Computed values

BaPTe3 (space group P21/c), temperature: 900, bands: hse06, carriers: holes, doping: 19 by strained cells' stresses (r2SCAN) -> longitudinal modulus used as AMSET input 34 GPa
Al2SiTe (space group I-42d), temperature: 600, carriers: electrons, doping: 19 by strained cells' stresses (r2SCAN+rVV10) -> longitudinal modulus used as AMSET input 103 GPa
Se2 Te1 Y2 (space group Immm), temperature: 600, carriers: holes, doping: 19 by strained cells' stresses (r2SCAN+rVV10) -> longitudinal modulus used as AMSET input 76 GPa